Computed values

zinc-blende HgSe (No. 216) was studied in DFT-PBE, where its unit-cell volume equals 246.6 Å³ and its number of formula units Z equals 4.
GaGe3N5 (No. 12) was studied in DFT-r2SCAN, where its unit-cell volume equals 465.5 Å³, its number of atoms in the cell equals 36 and its volume per atom equals 12.93 Å³.
cubic Y2O3 (No. 206) was studied in DFT-r2SCAN, where its unit-cell volume (Z = 16) equals 1194 Å³.
Within HISS, Sn2C9Si (No. 156) is found to have a unit-cell volume (Z = 1) of 115.4 Å³.